{"compound": "Y3Ag2Al7", "space_group": "R-3m", "method": "r2SCAN", "incompressibility [GPa]": 92}
{"compound": "hexagonal AuC₂Hf₄Zn", "space_group": "P6̄m2, No. 187", "method": "r2SCAN", "incompressibility [GPa]": 148}
{"compound": "MnSnSe4", "space_group": "P2/m", "method": "r2SCAN+rVV10", "incompressibility [GPa]": 33}
{"compound": "hexagonal perovskite Ba₅Nb₄O₁₅", "method": "r2SCAN+rVV10", "incompressibility [GPa]": 128}
{"compound": "rhombohedral Fe₅Pt", "space_group": "R3̄m, No. 166", "method": "EAM (force field)", "remark": "not the ground state", "incompressibility [GPa]": 130}
{"compound": "FeCoGa2", "space_group": "P4/mmm", "method": "r2SCAN", "incompressibility [GPa]": 148}
{"compound": "monoclinic In₄P₆S₁₈", "space_group": "P2₁/c, No. 14", "method": "r2SCAN+rVV10", "incompressibility [GPa]": 28}
{"compound": "rhombohedral BeGa₂O₄", "space_group": "R3̄, No. 148", "method": "r2SCAN", "incompressibility [GPa]": 160}
{"compound": "orthorhombic Mg₄NiRhRu₂Sb₄", "space_group": "I222, No. 23", "method": "PET-OMat-S (machine-learned potential)", "incompressibility [GPa]": 83}
{"compound": "monoclinic O₂Si", "space_group": "C2/m, No. 12", "observed": "O2Si (amorphous, fused silica): bulk modulus 37 GPa (approximate value)", "method": "r2SCAN", "incompressibility [GPa]": 38}
{"compound": "tetragonal Al₄FeMn₃", "space_group": "I4/mmm, No. 139", "method": "r2SCAN", "incompressibility [GPa]": 104}
{"compound": "rhombohedral AlGa₂MgPd₄", "space_group": "R3̄m, No. 166", "method": "r2SCAN", "incompressibility [GPa]": 143}
{"compound": "tetragonal Al₃La₂Pt₄Sn", "space_group": "P4̄m2, No. 115", "method": "r2SCAN", "incompressibility [GPa]": 124}
{"compound": "triclinic BaO₁₃Ti₆", "space_group": "P1̄, No. 2", "method": "r2SCAN", "incompressibility [GPa]": 137}
{"compound": "Pb4CdS5", "space_group": "I4/m", "method": "PBEsol", "incompressibility [GPa]": 60}
{"compound": "monoclinic Al₃As₂BP₂", "space_group": "Pm, No. 6", "method": "PBEsol", "incompressibility [GPa]": 89}
{"compound": "tetragonal Mg₂Ni₂RhSc₅", "space_group": "P4/mbm, No. 127", "method": "r2SCAN", "incompressibility [GPa]": 85}
{"compound": "monoclinic MnTe₄TiV", "space_group": "Cm, No. 8", "method": "PET-OMat-S (machine-learned potential)", "remark": "not the ground state", "incompressibility [GPa]": 36}
{"compound": "tetragonal MgSc", "space_group": "P4/nmm, No. 129", "method": "r2SCAN", "incompressibility [GPa]": 48}
{"compound": "tetragonal FeK₂O₇V₂", "space_group": "P4̄2₁m, No. 113", "method": "r2SCAN+U", "incompressibility [GPa]": 39}
{"compound": "rutile F₂Fe", "space_group": "P4₂/mnm, No. 136", "observed": "bulk modulus 100 GPa (rutile, single crystal, 298 K, isothermal, high-pressure X-ray diffraction)", "method": "r2SCAN+U", "incompressibility [GPa]": 108}
{"compound": "rhombohedral B₂CaIrO₆", "space_group": "R3̄, No. 148", "method": "r2SCAN", "incompressibility [GPa]": 141}
{"compound": "orthorhombic Ge₈Mn₁₁", "space_group": "Pnma, No. 62", "method": "r2SCAN", "incompressibility [GPa]": 80}
{"compound": "Dy3FeGaS7", "space_group": "P63", "method": "r2SCAN", "incompressibility [GPa]": 68}